zirconium manganese cobalt germanide ZrMnCoGe (space group #216) by MACE-MPA-0 (machine-learned potential) → V/N 14.3 Å³/atom
Nb2MoS6 (space group C2/m) by r2SCAN+rVV10 → Nb NQCC (absolute value) 49.0 MHz, position of the highest-frequency peak in the niobium NQR spectrum 8.13 MHz
hafnium zirconium nitride Hf3ZrN4 (space group #187) by r2SCAN with the coupling to phonons → r2SCAN Sommerfeld coefficient 1.61 mJ/(mol K²)
Sr2PbO4-type Cd2SnO4, -2.4% biaxial strain in the (100) plane by DFT-r2SCAN → lowest Γ-point phonon frequency excluding acoustic modes (imaginary reported as negative) 77.31 cm^-1
erbium tungsten carbide ErWC2 (space group #62), valence-band holes by r2SCAN with spin–orbit coupling (remark: The undoped crystal's own electrons and holes change the coefficient by 10 μV/K or more up to 10²¹ per cm³ at 300 K, up to 10²¹ at 600 K and up to 10²¹ at 900 K, and the second set's often at heavier doping and lower temperature too. Those values, of which some even have their sign reversed, hang on the overlap, and on giving electrons and holes the same relaxation time. r2SCAN can close a real gap) → 900 K Seebeck coefficient when doped to 1e+18 carriers per cubic centimeter -5 μV/K, 900 K Seebeck coefficient when doped to 1e+19 carriers per cubic centimeter -5 μV/K, 900 K Seebeck coefficient when doped to 1e+20 carriers per cubic centimeter -5 μV/K, 900 K Seebeck coefficient when doped to 1e+21 carriers per cubic centimeter -6 μV/K
calcium cerium selenide CaCe2Se4 (space group #122) by r2SCAN+rVV10 shifted to the HSE06 gap → calculated energy difference ΔE (absorption onset minus band gap) 0.02 eV, threshold energy for direct absorption of 10 per micrometer 3.82 eV, direct absorption coefficient at 589 nm 0.00 per μm, ideal PCE at 0.5 μm absorber thickness (direct transitions only) 7.7 %
MnPt2 intermetallic (space group #71) by DFT-r2SCAN (remark: not the ground state) → lowest Γ-point phonon frequency excluding acoustic modes (imaginary reported as negative) 85.16 cm^-1
mercury oxide HgO (space group #154) by r2SCAN and r2SCAN+rVV10 → largest component of the Pockels tensor 3.46 pm/V, max. electro-optic FOM (n³r) 43.3 pm/V, largest n³r divided by the dielectric constant along the field 4.23 pm/V
La6FeIn2 intermetallic (space group #139) by DFT-r2SCAN → abs. cross section per particle volume (small sphere in water, 400–700 nm) 16 μm²/μm³, abs. cross section per particle volume (small sphere in water, 700–1350 nm) 4.8 μm²/μm³
ferroelectric orthorhombic ZrO2, O vacancy, site 4a at 0.13 0.43 0.36 by DFT-HSE06 (remark: further charges may be stable) → transition level ε(+2/+1) measured from the VBM 3.71 eV, transition level ε(+2/+1) measured down from the CBM 1.80 eV, transition level ε(+1/0) measured from the VBM 4.11 eV, transition level ε(+1/0) measured down from the CBM 1.39 eV, transition level ε(0/−2) measured from the VBM 5.00 eV, transition level ε(0/−2) measured down from the CBM 0.50 eV
IrO2 (space group P42/mnm) by DFT-r2SCAN → electric field gradient (EFG) Vzz at oxygen nuclei -9.27 ×10²¹ V/m², asymmetry parameter of the electric field gradient at O 0.17, O NQCC (absolute value) 5.74 MHz, position of the highest-frequency peak in the oxygen NQR spectrum 1.71 MHz
Sr2CoNbO6 (space group Fm-3m) by DFT-HSE06 → calculated band gap Eg 3.71 eV
ordered TaGe0.75Sn0.25 (space group #6) by DFT-HSE06 → lowest Γ-point phonon frequency excluding acoustic modes (imaginary reported as negative) -82.09 cm^-1
Y2BiO2(001) on a Zn2SnO4(001) [spinel (100)] substrate by r2SCAN+rVV10 with HSE06 band edges (remark: this method failed a lab check: a barrier's change between two metals on one substrate) → n-type barrier height -0.561 eV, p-type barrier height 3.38 eV
MgGe2O5 (space group #2), N incorporated on the O sublattice, site 2i at 0.41 0.2 0.0 by r2SCAN with HSE06 band edges → transition level ε(+3/+2) measured down from the CBM 3.92 eV, transition level ε(+2/+1) measured from the VBM 0.98 eV, transition level ε(+2/+1) measured down from the CBM 3.68 eV, transition level ε(+1/0) measured from the VBM 1.73 eV, transition level ε(+1/0) measured down from the CBM 2.93 eV
Ag2HgGeTe3S (space group #8) by GW (G0W0@r2SCAN) → calculated band gap Eg 0.65 eV
YCo3Ga2 intermetallic (space group #191) by DFT-r2SCAN → average on-site force constant of Y 99 N/m, average on-site force constant of Co 126 N/m, average on-site force constant of Ga 130 N/m
scandium americium oxide ScAmO3 (space group #62) by DFT-r2SCAN → electron effective mass along b 3.3 m_e, electron mass parallel to the a-axis 14 m_e, conduction-band effective mass along c 22 m_e
lithium cerium oxide LiCeO2 (space group #14), at 300 K by r2SCAN+U → lattice component of thermal conductivity (κl) 2.7 W/m-K, isotope-pure lattice thermal conductivity (LTC) 2.7 W/m-K, lattice thermal conductivity κL for 100 nm grains 2.1 W/m-K, thermal diffusivity of the lattice 1.0 mm²/s, ρc_v 2.67 MJ/(m³ K), specific-heat-weighted anharmonic phonon linewidth in percent of frequency 6.6
AlHBr (space group #12), on the lattice of InHBr by DFT-r2SCAN (remark: doubtful: it relaxed to a cell whose proportions differ from the given one's by over 8%; without LO-TO splitting) → highest phonon wavenumber at q = 0 (without LO–TO splitting) 4388 cm^-1
Zr2VIr3 intermetallic (space group #194) by DFT-r2SCAN → average Bader charge of Zr 1.66 e, average Bader charge of V 1.05 e, average Bader charge of Ir -1.46 e
strontium lanthanum copper silicide SrLaCuSi3 (space group #69) by DFT-r2SCAN → CIELAB lightness L* 72, color coordinate a* 0.00, b* coordinate in CIELAB colour space 2, CIELAB chroma C* 2
Sr3Ag11 intermetallic (space group #12), La incorporated on the Sr sublattice (16-fold site), 1 in 6 by DFT-r2SCAN → density of electronic states g(E) within roughly 0.4 eV on either side of the Fermi level 0.346 states/eV per atom
Ca2Au3In4 intermetallic (space group #62) by DFT-r2SCAN → position of the reflectivity dip 570 nm, R_min at the reflectivity dip 59 %
Ba2Au5Zn5 intermetallic (space group #47) by DFT-r2SCAN → spectral width of the indefinite-permittivity range 0.00 eV, avg. Im ε_inter for λ from 800 to 2500 nm 41
Zr2NbPd9 intermetallic (space group #123) by DFT-r2SCAN → intraband plasma frequency 2.52 eV, RMS Fermi velocity 2.73 ×10⁵ m/s, ρλ 25.4 ×10⁻¹⁶ Ω m², smallest principal plasma frequency 1.89 eV, largest principal plasma frequency 2.78 eV, resistivity–mean free path product along the best axis 21.3 ×10⁻¹⁶ Ω m²
Mn2TiS4 (space group Cm) by DFT-r2SCAN → shear modulus μ 32.3 GPa, E 81.9 GPa, Poisson's ratio σ 0.27, calculated density 3.71 g/cm3, bulk modulus of elasticity 58.9 GPa, universal elastic anisotropy index 0.23
CaMo2O4 (space group Fd-3m), (311) surface, ending in 2 O (out of 3 O) over O, from the bulk band edges by r2SCAN+U → valence band maximum below the vacuum level 4.25 eV
MgGeO3 (space group #15), temperature: 300 by Boltzmann equation in PET-MAD, on a structure that the potential relaxed and DFT didn't → relative coherence contribution to the lattice thermal conductivity at 300 K (BTE, machine-learned potential) 3.99 %, fraction of the scattering of heat-carrying phonons arising from four-phonon (4ph) processes at 300 K in a Boltzmann transport calculation with a machine learning interatomic potential (MLIP) 2.8 %, Λ50 at 300 K (phonon BTE, MLIP) 60.8 nm, lattice thermal conductivity along the a axis at 300 K from the Boltzmann transport equation with a machine learning interatomic potential 10.10 W/m-K, κL along b at 300 K (BTE, MLIP) 9.19 W/m-K, lattice contribution to the c-axis thermal conductivity at 300 K from Boltzmann transport theory with a machine learning potential (MLP) 16.99 W/m-K
pseudo-hollandite TlCr5Se8 by DFT-r2SCAN → Curie temp. 150 K, mean-field critical temperature 259 K, TCW 240 K, bandwidth of the spin-wave dispersion 71 meV
iron gold fluoride FeAuF6 (space group #148) by MACE-MPA-0 (machine-learned potential) (remark: without LO-TO splitting) → highest phonon wavenumber at q = 0 (without LO–TO splitting) 573 cm^-1
calcium lanthanum selenide Ca2LaSe3 (space group #71) by r2SCAN+rVV10 → DOS at the Fermi level 0.34 per eV per atom